First-principles data

formula	symmetry	case	functional	result
Ag3NbS4	P-43m, #215	Ag vacancy defect, optimal growth conditions for forming the defect	r²SCAN+rVV10 with HSE06 band edges	formation energy (charge 0, Fermi level at VBM) 1.33 eV; formation energy (charge -1, Fermi level at VBM) 1.60 eV
PtSi3P2	P1	P vacancy, site 1a at 0.94 0.56 0.6, in the growth that favours it most	r²SCAN with HSE06 band edges	formation energy (charge +1, Fermi level at VBM) 2.23 eV; formation energy (charge 0, Fermi level at VBM) 2.55 eV; formation energy (charge -1, Fermi level at VBM) 3.11 eV
kesterite Ag2ZnGeS4	I-4	Al on Ge's site, in the growth that favours it most	r²SCAN with HSE06 band edges	formation energy (charge +1, Fermi level at VBM) 1.38 eV; formation energy (charge 0, Fermi level at VBM) 1.12 eV; formation energy (charge -1, Fermi level at VBM) 1.24 eV
Cu2SiTe3	Cc, #9	P substituting for Si, optimal growth conditions for forming the defect	r²SCAN+rVV10 with HSE06 band edges	formation energy (charge +1, Fermi level at VBM) 2.05 eV; formation energy (charge -1, Fermi level at VBM) 1.88 eV
strontium tellurate (SrTeO4)	Pbcn, #60	H at an interstitial site, optimal growth conditions for forming the defect	r²SCAN with HSE06 band edges	formation energy (charge +1, Fermi level at VBM) -2.10 eV; formation energy (charge 0, Fermi level at VBM) 1.40 eV; formation energy (charge -1, Fermi level at VBM) 4.35 eV
Cu2CdSiTeSe3	Cm, #8	P substituting for Si, optimal growth conditions for forming the defect	r²SCAN with HSE06 band edges	formation energy (charge +1, Fermi level at VBM) 0.98 eV; formation energy (charge 0, Fermi level at VBM) 1.91 eV; formation energy (charge -1, Fermi level at VBM) 3.20 eV
BeCN2	I-42d, #122	Si substituting for N, μi fixed by the host's decomposition phases	r²SCAN with HSE06 band edges	formation energy (charge +3, Fermi level at VBM) 2.40 eV; formation energy (charge +2, Fermi level at VBM) 4.50 eV; formation energy (charge 0, Fermi level at VBM) 9.28 eV; formation energy (charge -1, Fermi level at VBM) 13.20 eV
LaAgOTe	P4/nmm, #129	La vacancy defect, optimal growth conditions for forming the defect	r²SCAN with HSE06 band edges	formation energy (charge 0, Fermi level at VBM) 2.73 eV; formation energy (charge -1, Fermi level at VBM) 2.76 eV; formation energy (charge -2, Fermi level at VBM) 2.86 eV; formation energy (charge -3, Fermi level at VBM) 3.09 eV